compound  space group  functional  Seebeck coefficient with 10¹⁹ holes per cm³ at 600 K by AMSET [μV/K]  rate at which polar phonons scatter holes in the pure crystal at 600 K [per ps]
Se8S  C2  AMSET without the carriers' screening of phonons (r²SCAN's bands fitted to HSE06's, with spin-orbit coupling)  485  47.7
Cu2BeGeTe4  I-4  AMSET without the carriers' screening of phonons (r²SCAN's bands fitted to HSE06's, with spin-orbit coupling)  337  13.5